With HSE06 hybrid DFT, we obtain for conduction electrons in Ge3Si2O(PO4)6 [P-31c] a Seebeck coefficient at 600 K (doping 1e+18 per cm³) of -527 μV/K, a Seebeck coefficient at 600 K (doping 1e+19 per cm³) of -330 μV/K, a Seebeck coefficient at 600 K (doping 1e+20 per cm³) of -151 μV/K and a Seebeck coefficient at 600 K (doping 1e+21 per cm³) of -28 μV/K.